At the r²SCAN level, Ba2MgIr4Ge4 [Cmcm] shows an energy above the ground-state hull of 0.0 meV atom⁻¹, a crystal binding energy relative to isolated atoms of 5.20 eV per atom, a density of states at the Fermi level of 0.40 per eV per atom, a Sommerfeld parameter γ from the bare DOS at E_F of 10.4 mJ/(mol K²), a ρ of 9.80 g/cm^3 and a ΔE_f with SOC of -0.664 eV per atom.

At the r2SCAN+rVV10 level, IrOF2 [Pca21] shows an energy above the ground-state hull of 43 meV atom⁻¹, a crystal binding energy relative to isolated atoms of 4.38 eV per atom, a density of states at the Fermi level of 0.37 per eV per atom, a Sommerfeld parameter γ from the bare DOS at E_F of 3.44 mJ/(mol K²), a ρ of 9.09 g/cm^3 and a ΔE_f with SOC of -1.359 eV per atom.

According to r²SCAN, Ca3NiP2 [Pnma] has an energy above the ground-state hull of 34 meV atom⁻¹, a crystal binding energy relative to isolated atoms of 4.02 eV per atom, a density of states at the Fermi level of 0.12 per eV per atom, a Sommerfeld parameter γ from the bare DOS at E_F of 1.74 mJ/(mol K²) and a ρ of 3.11 g/cm^3.

At the r2SCAN+U level, MgTi2O4 [I41/a] shows a volume V at T = 300 K of 11.34 Å³ per atom, a mass density at 300 K of 3.85 g/cm^3, a bulk modulus without zero-point or thermal effects of 162 GPa, a bulk modulus at 0 K of 158 GPa, a bulk modulus at 300 K of 157 GPa and a C_p(300 K) of 132.3 J/(mol K). As measured, MgTi2O4 (spinel, Fd-3m) has a density of 4.05 g/cm³ (pycnometry).

At the r²SCAN level, non-crystalline Ni50W38B12 (remark: a learned potential made the glass) shows a vibrational entropy S_vib at 300 K of 3.64 k_B per atom and a ZPVE of 40.2 meV atom⁻¹.

At the r2SCAN+U level, Ag2FeTeO6 [R-3] shows an energy above the ground-state hull of 109 meV atom⁻¹, a density of states at the Fermi level of 0.60 per eV per atom, a Sommerfeld parameter γ from the bare DOS at E_F of 14.2 mJ/(mol K²), a ρ of 7.14 g/cm^3 and a ΔE_f with SOC of -0.877 eV per atom.

According to r²SCAN, CeP6N12H4 [Fmm2] has an energy above the ground-state hull of 47 meV atom⁻¹, a crystal binding energy relative to isolated atoms of 4.58 eV per atom, a density of states at the Fermi level of 0.04 per eV per atom, a Sommerfeld parameter γ from the bare DOS at E_F of 2.3 mJ/(mol K²) and a ρ of 3.33 g/cm^3.

According to r²SCAN, Mg3HfPt2 [Pmc21] has an energy above the ground-state hull of 47 meV atom⁻¹, a crystal binding energy relative to isolated atoms of 4.58 eV per atom, a density of states at the Fermi level of 0.47 per eV per atom, a Sommerfeld parameter γ from the bare DOS at E_F of 6.60 mJ/(mol K²), a ρ of 9.62 g/cm^3 and a ΔE_f with SOC of -0.757 eV per atom.